First-principles data

Calculations on Zr2Sn3S7Se3 (space group Cm) with rVV10 yield a volume of the conventional unit cell (Z = 2) of 737.9 Å³.
Calculations on rhombohedral Hg1 Mo6 S8 (space group R-3) with r2SCAN meta-GGA yield a cell volume V (hexagonal axes, Z = 3) of 841.1 Å³.
With SevenNet-0 (machine-learned potential), we obtain for monoclinic Cu1 F4 Na2 (space group P2₁/c) a unit cell volume (Z = 2) of 178.9 Å³.
Calculations on TaWNiCu (space group Pmmm) with HSE12 yield a conventional cell volume (4 atoms) of 55.42 Å³.
Calculations on PtSe (space group P42/mmc) with r2SCAN meta-GGA yield a unit cell volume of 86.60 Å³ and a number of formula units Z of 2.
Calculations on Na2TiWO6 (space group R3) with HSE06 hybrid DFT yield a unit-cell volume (hexagonal axes, 30 atoms) of 337.2 Å³.
Calculations on monoclinic Ca2 Nb1 O6 Y1 (space group P2₁/c) with DFT (PBE) yield a cell volume V of 266.4 Å³, a number of formula units Z of 2 and a volume per atom of 13.32 Å³.
Calculations on tetragonal Ag1 Cu1 Mg1 (space group P4/nmm) with AM05 yield a unit-cell volume (6 atoms) of 93.39 Å³.